Computed values

Compound	Space group	Method	Remark	Result
rhombohedral Ag$_3$Ga	R$\bar{3}$m	PET-MAD-S 1.6 (machine-learned potential)	-	cell volume V (hexagonal axes) 204.4 Å³; number of formula units Z 3; volume per atom 17.03 Å³
WVSi4	P4/mmm	GGA-PBE	-	cell volume V (Z = 1) 80.05 Å³
orthorhombic Ga$_3$SnSr$_2$	Fmmm	r²SCAN	-	cell volume V (48 atoms) 1306 Å³
HfSi2N4	Cc	MACE-MPA-0 (machine-learned potential)	-	cell volume V (28 atoms) 304.1 Å³
anti-ThCr2Si2-type BiEr$_2$O$_2$	-	GGA-PBEsol	-	cell volume V 198.6 Å³; number of atoms in the cell 10
pyrite-type manganese ditelluride	-	r²SCAN+rVV10	-	cell volume V (Z = 4) 336.8 Å³; volume per atom 28.07 Å³
Fe8Ir	R-3	r²SCAN	-	cell volume V (hexagonal axes) 327.8 Å³; number of atoms in the cell 27
HfZr2N4	Cm	GGA-PBEsol	-	cell volume V (14 atoms) 184.9 Å³
NdGeBi	Cmcm	SevenNet-l3i5 (machine-learned potential)	-	cell volume V (Z = 4) 335.6 Å³
trigonal In$_5$S$_4$Sc	P3m1	r²SCAN+rVV10	-	cell volume V (Z = 1) 250.2 Å³
cubic AsAuSn	P2$_1$3	r²SCAN+rVV10	-	cell volume V 262.7 Å³; number of formula units Z 4; volume per atom 21.89 Å³
cubic NiSbY	F$\bar{4}$3m	PET-OMat-S (machine-learned potential)	-	cell volume V 256.6 Å³; number of formula units Z 4
tetragonal Al$_3$BeIr$_4$	P4/mmm	r²SCAN	-	cell volume V 102.1 Å³; number of formula units Z 1
orthorhombic Cs$_2$PdSe$_2$	Cmc2$_1$	r²SCAN+rVV10	-	cell volume V 656.0 Å³; number of formula units Z 4; volume per atom 32.80 Å³
rhombohedral sodium yttrium oxide (NaYO$_2$)	R$\bar{3}$m	PET-OMat-S (machine-learned potential)	-	cell volume V (hexagonal axes) 169.7 Å³; number of formula units Z 3
monoclinic GeS$_3$Sb$_6$Sn$_2$Te$_9$	Cm	rVV10	-	cell volume V (42 atoms) 1330 Å³
trigonal BN$_2$Sc	P3m1	GGA-PBE	-	cell volume V (Z = 1) 41.26 Å³
Ba3VO5	I4/mcm	LDA	doubtful	cell volume V (Z = 4) 584.7 Å³; volume per atom 16.24 Å³
monoclinic Fe$_3$Mo$_6$N$_2$Ni	P2$_1$	r²SCAN	-	cell volume V (Z = 2) 298.6 Å³; volume per atom 12.44 Å³
monoclinic Cl$_6$Ga$_2$Zr	P2$_1$/c	r²SCAN+rVV10	-	cell volume V 477.7 Å³; number of formula units Z 2; volume per atom 26.54 Å³
Cu2AuGaSe4	I-42m	GGA-PBEsol	-	cell volume V 351.9 Å³; number of atoms in the cell 16
monoclinic GaSeTeTl	Cm	r²SCAN+D3(BJ)	doubtful: it relaxed to a cell whose proportions differ from the given one's by over 8%	cell volume V (8 atoms) 227.9 Å³
cubic Mg$_{15}$S$_{16}$Zn	Im$\bar{3}$m	r²SCAN	-	cell volume V 1122 Å³; number of formula units Z 2
trigonal MgPbSe$_2$	P$\bar{3}$m1	vdW-DF-cx	-	cell volume V 101.4 Å³; number of atoms in the cell 4